{"compound": "tetragonal CrSn₂ intermetallic", "space_group": "#139", "method": "PBEsol+DMFT", "electronic heat capacity coefficient [mJ/(mol K²)]": 25.335}